Q: What does r2SCAN+U give for a (110)-oriented surface of CoAsO4 in #109 (on: anion)?
A: The E_ads(H) on an anion is -1.60 eV.